K2TeI6 (P2_1/c, no. 14), iodine monovacancy (VI), Wyckoff position 4e at (0.16, 0.0, 0.25), chemical potentials fixed by the host's decomposition products
functional: r2SCAN+rVV10 with HSE06 band edges
formation energy for EF in the middle of the band gap: 0.91 eV

NiSi3 (P2_1/m, no. 11)
functional: r²SCAN
main component Vzz of the EFG tensor at Ni: 0.56 ×10²¹ V/m²
asymmetry parameter of the electric field gradient at Ni: 0.62
magnitude of the Ni quadrupole coupling constant: 2.18 MHz
frequency of the uppermost Ni NQR line: 1.16 MHz

SrRh2B2 (Fddd, no. 70), spin-orbit: if heavy
functional: isotropic Eliashberg theory in r2SCAN
superconducting Tc within the isotropic approximation to Eliashberg theory: 0.0 K

Zr5N4 (R-3m, no. 166), at p = 15 GPa
functional: HLE17
D(E) averaged from about 0.2 eV below to about 0.2 eV above EF: 0.460 states/eV per atom

Nb6WMo (Amm2)
functional: r²SCAN
small-sphere absorption in water over the 400–700 nm range: 12 μm²/μm³
small-sphere absorption in water over the 700–1350 nm range: 4.3 μm²/μm³

CdInAsS (R3m, no. 160)
functional: MACE-MPA-0 (machine-learned potential)
remark: without LO-TO splitting
highest optical phonon frequency at Γ: 260 1/cm

gamma-BaAlF5
functional: r²SCAN
highest polar LO phonon frequency: 743 1/cm

La2RhIn8 (P4/mmm)
functional: r²SCAN
imaginary part of the dielectric constant due to interband transitions at 3 eV: 9.5
imaginary part of the dielectric constant due to interband transitions at 5 eV: 7.9

RbIBr4 (C2/c)
functional: r2SCAN+rVV10 shifted to the HSE06 gap
absorption threshold for vertical transitions at α = 1 μm⁻¹: 2.98 eV
computed excess of the optical onset over the energy gap: 0.13 eV
absorption threshold for vertical transitions at α = 10 μm⁻¹: 3.30 eV
α_dir(589 nm): 0.00 per μm
ideal PCE at 0.5 μm absorber thickness (direct transitions only): 5.0 %

HfW2TiO8 (Cmmm, no. 65)
functional: GGA-PBEsol
softest optical mode frequency at q = 0 (negative if unstable): -201.9 1/cm

LaRu2GaC (Cmcm)
functional: r²SCAN
g(EF): 0.85 per eV per atom

BaSrScAsO6 (F-43m, no. 216)
functional: r2SCAN+D3(BJ)-ATM
computed smallest valence-to-conduction band gap at the same k-point: 3.750 eV

CdSiAsP (I2_12_12_1, no. 24)
functional: r²SCAN
remark: without LO-TO splitting
highest optical phonon frequency at Γ: 461 1/cm

RbK2InCl4 (P2/m)
functional: r2SCAN+rVV10
4p-projected electron count per Rb site in the occupied bands: 6.0
Rb 4p-band center vs. VBM (occupied states): -9.69 eV
3p-projected electron count per K site in the occupied bands: 6.0
K 3p-band center vs. VBM (occupied states): -12.37 eV
5s-projected electron count per In site in the occupied bands: 1.9
In 5s-band center vs. VBM (occupied states): -1.95 eV

zincblende BN (F-43m, no. 216), interstitial argon diffusion, neutral
functional: r²SCAN
energy barrier for three-dimensional migration: 1.23 eV

CaCu2In5 (Immm, no. 71)
functional: r²SCAN
ΔEf: -0.20 eV per atom

Pt2Ni3Pb4 (P3m1, no. 156), same cell size and shape as Pt2Ni3Sn4
functional: r²SCAN
D(E) averaged from about 0.2 eV below to about 0.2 eV above EF: 0.455 states/eV per atom
Voigt–Reuss–Hill shear modulus: 53.11 GPa
Young's modulus (Voigt–Reuss–Hill average): 144.7 GPa
elastic modulus C11: 236.9 GPa
elastic modulus C12: 158.5 GPa
elastic modulus C13: 127.8 GPa

Ba3Ag4Au2 (C2/m)
functional: r²SCAN
bulk modulus B0: 42 GPa

FeV2O6 (P2_1/c, no. 14)
functional: r2SCAN+U shifted to the HSE06 gap
n(589 nm) at 14° from c: 2.76
principal refractive index at 589 nm (15° from a): 2.94
refractive index nb at 589 nm: 3.24

KNaCmF6 (P-3, no. 147)
functional: r²SCAN
Nv at room temperature: 7e+20 cm^-3
energy offset ΔE to the next same-spin valence band: 0.00 eV
ΔE to VB top of opposite spin: 0.68 eV

TaSe (R-3m, no. 166)
functional: r2SCAN+rVV10
bulk modulus B0: 60 GPa

m-ZrO2, tantalum-for-zirconium substitution complexed with a strontium-for-zirconium substitution (TaZr–SrZr)
functional: r²SCAN
remark: the host may rearrange around Sr_Zr–Ta_Zr(+1)
transition level ε(1+/1-) measured from the VBM: 0.32 eV

Si substituting for Al or Ga at the Al0.25Ga0.75As/GaAs(001) interface, 1.56·10¹⁴ at./cm²
functional: r²SCAN
E(Ga site, bulk GaAs) − E(main interface site): 0.00 eV
E(Ga site, 7th GaAs atomic layer) − E(main interface site): 0.00 eV
site energy for Ga-site substitution in the third atomic plane of GaAs (referenced to the main interfacial site): 0.00 eV
relative energy when substituting for Ga in the first GaAs atomic layer (main interface site = 0): 0.00 eV
E(Ga site, 2nd Al0.25Ga0.75As atomic layer) − E(main interface site): 0.03 eV
E(Al site, 2nd Al0.25Ga0.75As atomic layer) − E(main interface site): 0.00 eV

Cu(C4H4N2)(SCN) (P2_1, no. 4), self-localized hole
functional: r2SCAN+rVV10
remark: no self-trapped carrier was found
self-trapping energy: 0.00 eV